Calculated properties

Task: estimate the DFT-r2SCAN result for intermetallic ScTi2Mn (P4/nmm).
Answer: magnetic moment per formula unit 0.11 μB